{"formula": "Nb₃Eu₂RbO₁₀", "sg": "P4/mmm", "xc": "PBE+U", "remark": "another spin order may be lower", "total magnetic moment per formula unit [μB]": 13.95}